DFT results

## cubic Pd3Sn in Fm-3m, no. 225
DFT-PBEsol results
ΔEf: -0.48 eV per atom

## monoclinic La4Co3O10 in P21/c, no. 14
DFT-HSE06 results
maximum magnitude of the atomic-sphere moment μ(Co): 2.24 Bohr magnetons

## TiB2(0001) (P6/mmm)/CaMoO4(101) (I41/a) interface
r2SCAN+rVV10 results
remark: this method failed a lab check: work of separation
interface separation energy: 3.15 J/m^2

## monoclinic K2Cu2MgSe4 in C2/m, no. 12
DFT-r2SCAN results
N(EF): 0.65 per eV per atom

## Ge-I, (Bi_Ge–V_Ge) defect complex
DFT-HSE06 results
E(0/1-) - E_VBM: 0.19 eV
E_CBM - E(0/1-): 0.55 eV
E(1-/2-) - E_VBM: 0.36 eV
E_CBM - E(1-/2-): 0.39 eV
E(2-/3-) - E_VBM: 0.57 eV
E_CBM - E(2-/3-): 0.18 eV

## tetragonal Cu2GaBO4(101) surface in I-4, no. 82
DFT-r2SCAN results
specific surface energy: 0.68 J/m^2

## monoclinic Ba2PtIn in Cm, no. 8
r2SCAN+rVV10 results
maximum ρλ over the transport axes: 35.4 ×10⁻¹⁶ Ω m²

## trigonal Mg2Ga2S2Se3 in P-3m1, no. 164
DFT (LDA) results
lowest ω_opt(Γ) (< 0 if imaginary): 34.56 cm⁻¹

## monoclinic Ba3LuSb3 in C2/c, no. 15
r2SCAN+rVV10 results
average QTAIM charge of Ba: 1.26 e
average QTAIM charge of Lu: 1.61 e
average QTAIM charge of Sb: -1.80 e

## CsLiZrF6 in P312, +1.5% biaxial strain in the (0001) plane
G0W0+BSE results
ground-state direct-exciton binding energy: 3.755 eV
first bright exciton energy EX: 7.909 eV
n_BSE(589 nm): 1.452

## KZnAlAs2 in P3m1
r2SCAN+rVV10 results
bulk modulus K: 46 GPa

## Y2MgGeO6 in R-3
r2SCAN shifted to the HSE06 gap results
refractive index in the long-wavelength limit: 1.94
optical dielectric constant: 3.75
n(589 nm): 1.96
Δn (long-wavelength limit): 0.052
birefringence at a wavelength of 589 nm: 0.054
νd: 51